| Formula | Space group | Functional | Remark | Result |
|---|---|---|---|---|
| ilmenite cadmium metatitanate | - | DFT (PBEsol) | - | unit-cell volume (hexagonal axes, 30 atoms) 353.3 Å³ |
| ScCo₄Ru | F-43m | DFT (r2SCAN) | - | unit-cell volume 307.0 Å³; number of formula units Z 4 |
| KAgTlAlS₄ | I-4 | hybrid DFT (HSE06) | - | unit-cell volume (Z = 2) 421.5 Å³ |
| AlB₂N₃ | P3m1 | DFT (r2SCAN) | - | unit-cell volume (Z = 1) 44.30 Å³; volume per atom 7.383 Å³ |
| EuCu₆P₂ | P4/mmm | DFT (r2SCAN) | - | unit-cell volume (9 atoms) 130.2 Å³; volume per atom 14.47 Å³ |
| ZrVTe4 | P2/m | r2SCAN+D3(BJ) | - | unit-cell volume (6 atoms) 168.0 Å³ |
| Sr₂MgNi₃N₃ | Amm2 | DFT (r2SCAN) | - | unit-cell volume (Z = 2) 288.0 Å³ |
| KCrZrS4 | Pm | DFT (r2SCAN) | - | unit-cell volume (Z = 1) 170.9 Å³ |
| KV₂O₄(IO₃)₃ | Ima2 | revTPSS | - | unit-cell volume (76 atoms) 1148 Å³ |
| Sn(BF₄)F | P2₁ | r2SCAN+rVV10 | - | unit-cell volume 182.0 Å³; number of atoms in the cell 14 |
| monoclinic BaBiO3 | C2/m | PET-OMAD-S (machine-learned potential) | - | unit-cell volume 328.2 Å³; number of formula units Z 4; volume per atom 16.41 Å³ |
| TiGaSb | P4/nmm | hybrid DFT (HSE06) | - | unit-cell volume 114.5 Å³; number of formula units Z 2 |
| BaNi₂Pb₂O₇ | I4/mmm | HISS | not the ground state | unit-cell volume 311.2 Å³; number of formula units Z 2; volume per atom 12.97 Å³ |
| Hg₇Se₆Te | R3m | DFT (PBEsol) | - | unit-cell volume (hexagonal axes, 42 atoms) 1251 Å³ |
| BYF (BaY₂F₈) | C2/m | DFT (r2SCAN) | - | unit-cell volume 308.0 Å³; number of atoms in the cell 22 |
| Ca₃Pt₃Ga₈ | Immm | DFT (r2SCAN) | - | unit-cell volume (Z = 2) 523.0 Å³; volume per atom 18.68 Å³ |
| La₂GeI₂ | R-3m | r2SCAN+D3(BJ)-ATM | - | unit-cell volume (hexagonal axes, Z = 3) 568.7 Å³ |
| SrAg₅ | P6/mmm | DFT (PBEsol) | - | unit-cell volume (6 atoms) 125.1 Å³ |
| Tl₂PdHgCl₆ | C2/m | r2SCAN+SOC | - | unit-cell volume (Z = 2) 579.8 Å³; volume per atom 28.99 Å³ |
| CdZn₂Te₃ | Cc | SevenNet-l3i5+D3(BJ) (machine-learned potential) | - | unit-cell volume (24 atoms) 727.2 Å³ |
| palladium monosulfide (PdS) | P4₂/mmc | DFT (PBEsol) | - | unit-cell volume 73.54 Å³; number of formula units Z 2 |
| Ge₃C | P3m1 | DFT (PBEsol) | - | unit-cell volume (Z = 1) 67.85 Å³; volume per atom 16.96 Å³ |
| TlSrF5 | P4/mmm | optB86b-vdW | - | unit-cell volume (Z = 1) 91.63 Å³ |
| SnCSi2O8 | C2 | SevenNet-l3i5 (machine-learned potential) | - | unit-cell volume (24 atoms) 308.1 Å³ |